DFT results

MgAgP (P63/mmc, #194) / r²SCAN / solar absorptivity of the opaque material: 56 % / VLT (10 nm film): 22 % / hyperbolic bandwidth: 0.00 eV / mean imaginary part of the interband dielectric function from 800 to 2500 nm: 7.0
BiCuIn4Se8 (R3m, #160) / r2SCAN+rVV10 / solar absorptivity of the opaque material: 67 % / VLT (10 nm film): 47 % / hyperbolic bandwidth: 0.00 eV / mean imaginary part of the interband dielectric function from 800 to 2500 nm: 1.7